Computed values

r2SCAN meta-GGA gives Fe₃Ni₄Zn (space group P4/mmm, tetragonal) a unit cell volume (Z = 1) of 90.64 Å³.
DFT (PBE) gives KCaP (space group P4/nmm, tetragonal) a unit cell volume of 190.1 Å³, a number of atoms in the cell of 6 and a volume per atom of 31.68 Å³.
DFT (PBE) predicts that LiMgPt (space group F4̄3m, cubic) has a unit cell volume (Z = 4) of 230.4 Å³ and a volume per atom of 19.20 Å³.
RPBE predicts that LAO (space group P3m1, trigonal) has a unit cell volume of 71.29 Å³, a number of atoms in the cell of 5 and a volume per atom of 14.26 Å³.
r2SCAN meta-GGA predicts that CaHfN₂ (space group P4/nmm, tetragonal) has a unit cell volume (8 atoms) of 125.6 Å³.
DFT (PBEsol) predicts that CoCu₅Al (space group I4mm, tetragonal) has a unit cell volume (14 atoms) of 163.3 Å³ and a volume per atom of 11.67 Å³.
r2SCAN meta-GGA gives moganite (silicon dioxide) a unit cell volume of 455.4 Å³ and a number of atoms in the cell of 36.
DFT (PBE) predicts that LiPt₂CuO₆ (space group R32, rhombohedral) has a unit cell volume (hexagonal axes, Z = 3) of 317.9 Å³.
optB86b-vdW gives rhombohedral boron nitride a unit cell volume (hexagonal axes, Z = 3) of 53.16 Å³.
DFT (PBEsol) gives MnPt₅ (space group Cmmm, orthorhombic) a unit cell volume of 176.4 Å³ and a number of formula units Z of 2.
DFT (PBEsol) gives RaMnSbF (space group P4/nmm) (remark: not the ground state) a unit cell volume of 195.8 Å³, a number of atoms in the cell of 8 and a volume per atom of 24.47 Å³.
HSE06+D3 gives Cs4Na3CaSbTe3 (space group C2/m) a unit cell volume (48 atoms) of 1826 Å³ and a volume per atom of 38.04 Å³.